Formula & Space group & System & Functional & Remark & Result & lab value \\
\hline
Ca2B8O15 & P-1, no. 2 & - & DFT (r2SCAN) & - & mean atomic volume 10.6 A^3/atom & - \\
BaLa2Ti3O10 & Cmcm, no. 63 & - & DFT (r2SCAN) & - & optical permittivity ε_opt 4.98; ionic dielectric constant 71.5; n 2.23; optical birefringence 0.108; below-gap reflectance 0.145; high-frequency polarizability α_∞ 29.0 Å³ per formula unit & - \\
FeRhIr & I4mm, no. 107 & - & DFT (r2SCAN) & - & perceptual lightness L* 88; a* coordinate in CIELAB color space 0.00; b* value 1; metric chroma C*_ab 1 & - \\
Bi2SiO5 (bismuth metasilicate) & Cmc21, no. 36 & - & DFT (r2SCAN) & - & ΔE_f -1.99 eV per atom & - \\
Mg2TaPt9 & P4/mmm, no. 123 & - & DFT (r2SCAN) & - & ħω_p 4.12 eV; r.m.s. Fermi speed 3.63 ×10⁵ m/s; ρ_0 × λ 11.8 ×10⁻¹⁶ Ω m²; lowest free-carrier plasma energy 3.67 eV; largest principal value of ω_p 4.33 eV; ρ × λ (best axis) 10.5 ×10⁻¹⁶ Ω m² & - \\
antiferroelectric lead zirconate & - & Fe on the Zr site & r²SCAN, against HSE06's band edges & - & donor depth below E_c 3.18 eV; E_A − E_V 0.84 eV; deepest defect energy level (above the VBM or below the CBM, whichever is closer) 1.06 eV; defect luminescence band maximum 1.92 eV; classical carrier capture barrier ΔE_b 1.05 eV & - \\
Y6Se3S2 & C2/m, no. 12 & - & DFT (r2SCAN) & - & unscreened plasma energy of the conduction electrons 2.78 eV; lowest of the three principal unscreened plasma energies 2.26 eV; energy of the lowest plasmon mode 12.65 eV; localized surface plasmon resonance quality factor −ε_1/ε_2 at 633 nm 0.83; total solar absorptance of an opaque surface 42 %; daylight transmittance of a 10 nm film 51 % & - \\
RbPtF6 & P-1 & - & DFT (r2SCAN) & - & net magnetic moment μ 0.12 μB per atom & - \\
La14ZnIn & P4/mmm, no. 123 & - & DFT (r2SCAN) & metallic, and in good metals electrons carry most of the heat & bulk-to-shear modulus ratio 1.50; longitudinal elastic wave velocity (v_l) 2.84 km/s; shear sound velocity 1.69 km/s; mean sound velocity v_m 1.87 km/s; T_D 171 K; lower limit of lattice thermal conductivity 0.33 W m-1 K-1 & - \\
monoclinic ZrO2 & P21/c & F on O's site next to a vacancy of Zr & DFT (r2SCAN) & the host may rearrange around F_O–v_Zr(0); F_O–v_Zr can rearrange into a lower defect; the host may rearrange around v_Zr(-1); v_Zr can rearrange into a lower defect & E_b (positive means attraction) for F_O (q = +1) + V_Zr (q = -1) -> (F_O-V_Zr) (q = 0) 0.90 eV & - \\
In4Sb3Se & I-42m, no. 121 & - & r²SCAN+rVV10 & - & ΔE_f -0.21 eV per atom & - \\
C24H42As2Cl2Pt & P-1, no. 2 & - & r²SCAN+rVV10 & - & first-order pressure coefficient of the electronic gap 59.0 meV/GPa; computed dE_g/d ln V -0.65 eV; computed slope of the minimum direct gap vs. ln(V/V_0) -0.81 eV; modulus of hydrostatic compression 11.1 GPa & - \\
ScNi4Sn & F-43m, no. 216 & - & DFT (r2SCAN) & - & crystallographic density D_x 8.29 g/cm^3; ΔE vs. competing phases -20 meV/atom; E_coh 4.67 eV per atom; density of states at the Fermi level 0.72 per eV per atom & - \\
PdIn2GeTe5 & P3m1, no. 156 & - & r²SCAN+rVV10 & - & mean atomic volume 30.2 A^3/atom & - \\
Cs4CaSn3Cl12 & Im-3m, no. 229 & - & r²SCAN+rVV10 & - & zz component of the Cs electric-field-gradient tensor in its principal axis system -0.58 ×10²¹ V/m²; η_Q(Cs) 0.00; modulus of the cesium nuclear quadrupole coupling e²Qq/h 0.048 MHz; highest-frequency Cs NQR line 0.010 MHz; zz component of the Ca electric-field-gradient tensor in its principal axis system 0.00 ×10²¹ V/m²; zz component of the Sn electric-field-gradient tensor in its principal axis system 4.76 ×10²¹ V/m² & - \\
orthorhombic copper germanium selenide & - & Ga on the Ge site, 1 in 5 & DFT (PBEsol) & doubtful: it relaxed to a cell whose proportions differ from the given one's by over 8% & density of states within about 0.4 eV of the Fermi energy 0.241 states/eV per atom & - \\
Fd-3m Ge(110) on I-42d MgSiAs2(110), fit 3 & - & - & r²SCAN+rVV10 & - & separation work 1.46 J/m2; minimum film–substrate interatomic distance 2.39 Å; dipole-induced energy shift at the interface 0.13 eV & - \\
theta-Al2O3 & C2/m & Ge substituting for O (site 2 of 3), 1 in 36 & r²SCAN+D3(BJ)-ATM & - & computed maximum bandgap in the neighbourhood of the Fermi energy 2.114 eV; computed highest occupied to lowest unoccupied eigenvalue gap 1.088 eV & undoped Al2O3 (θ, C2/m): band gap 7.4 eV \\
NdErO2(CN2) & P3m1, no. 156 & - & DFT (r2SCAN) & 4f levels left out & formation energy relative to the convex hull 24 meV/atom; crystallographic density D_x 6.24 g/cm^3 & - \\
Cs2HfF6 (cesium hexafluorohafnate) & P-3m1, no. 164 & H at an interstitial site, in the growth that favours it most & r²SCAN with HSE06 band edges & - & defect formation energy at mid-gap 0.98 eV & - \\
Ba3Ti2SnO9 & Cmm2, no. 35 & neutral antisite Sn on the Ti sublattice, 30-atom cell, from the pure elements & DFT (PBEsol) & - & defect formation enthalpy ΔH_f 4.67 eV & - \\
Ca3Si9B36C & R3m, no. 160 & free carriers (electrons) & HSE06 with spin–orbit coupling & - & thermoelectric power (TEP) at room temperature with doping of 1e+18 per cubic centimetre -471 μV/K; thermoelectric power (TEP) at room temperature with doping of 1e+19 per cubic centimetre -275 μV/K; thermoelectric power (TEP) at room temperature with doping of 1e+20 per cubic centimetre -100 μV/K; thermoelectric power (TEP) at room temperature with doping of 1e+21 per cubic centimetre -22 μV/K & - \\
post-titanite CaGe2O5 & - & - & DFT (r2SCAN) & - & zz component of the Ca electric-field-gradient tensor in its principal axis system -2.06 ×10²¹ V/m²; η_Q(Ca) 0.65; modulus of the calcium nuclear quadrupole coupling e²Qq/h 2.03 MHz; highest-frequency Ca NQR line 0.416 MHz & - \\
CaLaO2 & Fd-3m, no. 227 & - & DFT (r2SCAN) & - & mean atomic volume 15.4 A^3/atom & - \\